Simulation summary

1. Ti2V2CN3 (Cmmm), +1.2% uniaxial strain along [001]: PBEsol+DMFT long-time d-shell moment in the paramagnet (maximum over sites) 0.388 μB, max. d-shell μ_inst 1.805 μB, mass enhancement factor 1.440
2. hexagonal Re₂MoTe₆ (P-6m2, no. 187): optPBE-vdW mean density of states in a window of roughly ±0.2 eV centred on EF 0.687 states/eV per atom
3. monoclinic TiPd₆Al₂ (C2/m, no. 12): r2SCAN average QTAIM atomic volume of Ti 9.4 Å3, average QTAIM atomic volume of Pd 18.2 Å3, average QTAIM atomic volume of Al 7.2 Å3
4. cubic CdThF₆ (Fm-3m, no. 225), lattice parameters set to CaThF₆ values: HISS lowest zone-center optical phonon frequency (negative if imaginary) 56.47 cm⁻¹
5. L12 PdCu₃, +2% uniaxial deformation along [001]: TPSS theoretical band gap Eg 0.00 eV; vs experiment: unstrained PdCu3 (Fm-3m): band gap = 0 eV (a metal, no gap)
6. triclinic C₁₂H₁₄N₂O₃S₃ (P-1, no. 2): r2SCAN+rVV10 hole effective mass at 23° from [110] 2.5 m_e, hole effective mass at 6° from [1−10] 3.5 m_e, effective mass of holes at 8° to the ab-plane normal 20 m_e
7. Mo (110)/CrB-structured YSi (111): r2SCAN+rVV10 work of separation 3.25 J/m², work of adhesion (limited to the metal's work of cohesion) 3.25 J/m², Young–Dupré contact angle 92 °, equilibrium interface separation deq 1.94 Å
8. orthorhombic LaTe₃ (Cmcm, no. 63): r2SCAN bulk modulus B 33 GPa
9. tetragonal TiGaAl₂ (I4/mmm, no. 139): G₀W₀@r2SCAN hot-electron lifetime at 2 eV (G0W0) 8.0 fs, G0W0 electron inelastic mean free path at 2 eV 2.3 nm, G0W0 electron inelastic mean free path at 5 eV 1.3 nm, G0W0 hole lifetime at 2 eV 5.5 fs, G0W0 hole inelastic mean free path at 2 eV 4.6 nm
10. cubic ScZrIrCo (F-43m, no. 216): PBEsol magnetic moment 0.22 μB per atom
11. orthorhombic Sr₂Sb₂O₅ (Pnma, no. 62): r2SCAN 1D u_rms(Sr) at 0 K 0.041 Å, 1D u_rms(Sb) at 0 K 0.037 Å, 1D u_rms(O) at 0 K 0.063 Å
12. Y2TiRh4P3 (P-4m2): r2SCAN average Bader charge of Y 1.76 e, average Bader charge of Ti 1.37 e, average Bader charge of Rh -0.71 e, average Bader charge of P -0.68 e
13. trigonal Cs₃As₅O₉ (P31m, no. 157): r2SCAN (remark: has imaginary modes) ε∞ 2.90, n 1.70, double refraction 0.116, normal-incidence reflectance below the band gap 0.068, electronic polarizability 35.7 Å³ per formula unit, highest polar LO phonon frequency 875 cm⁻¹
14. P-4m2 AlGaAs₂ (001) [zincblende (100)]/I4/mcm AgAuF₄ (100): r2SCAN+rVV10 shortest interfacial contact distance 1.79 Å, interfacial dipole energy -1.30 eV
15. orthorhombic B₂P₂N₂Br₄Cl₆ (Cmce, no. 64): r2SCAN+rVV10 atomic volume 24.7 Å^3/atom
16. tetragonal Ca₂Rh₅InSi₂ (P4/mbm, no. 127): r2SCAN atomic volume 16.5 Å^3/atom
17. tetragonal MnSnF₄ (I4₁md, no. 109): r2SCAN+U me* (DOS) 7.0 m_e, conduction band effective density of states Nc at room temperature 4.6e+20 cm^-3, energy difference from the first conduction band to the next with the same spin 0.14 eV, hole effective mass mp* 4.8 m_e, hole density-of-states effective mass 7.5 m_e, hole effective density of states (Nv) at room temperature 5.2e+20 cm^-3
18. monoclinic MnPtSb₆ (C2/m, no. 12): r2SCAN+rVV10 magnetic moment 0.00 μB per atom
19. tetragonal NaAcTiO₄ (P4/nmm, no. 129): r2SCAN conduction-band effective mass 0.93 m_e
20. Fe (110)/TiSi₂ (010) (C54 type): r2SCAN+rVV10 (remark: this method failed its lab check) work of separation 3.61 J/m², work of adhesion (limited to the metal's work of cohesion) 3.61 J/m², Young–Dupré contact angle 74 °
21. SrPbSe2 (P4/mmm), (110) surface, 9.2 Å film: HSE06 (remark: doubtful) surface formation energy 0.24 J/m²
22. monoclinic CoGe₂ (C2/m, no. 12): r2SCAN C44 106 GPa, C55 87.5 GPa, C66 67.7 GPa, C15 3.9 GPa, C25 -4.0 GPa, C35 11.9 GPa
23. monoclinic TiNbAu₆ (C2/m, no. 12): r2SCAN average QTAIM atomic volume of Ti 10.2 Å3, average QTAIM atomic volume of Nb 13.4 Å3, average QTAIM atomic volume of Au 19.0 Å3
24. K2HfH6 (P-62m), K vacancy: r2SCAN with HSE06 band edges (remark: further charges may be stable) ZPL (e⁻ capture at q = 0) 3.47 eV, E_rel (e⁻ capture at q = 0) 2.19 eV, average vibrational quantum for electron capture by a centre of charge 0 76 meV, Huang–Rhys factor (lower bound) for electron capture in the 0 charge state 29.0, classical electron capture barrier for charge state 0 0.19 eV, PL peak position for radiative electron capture by the 0 charge state 1.28 eV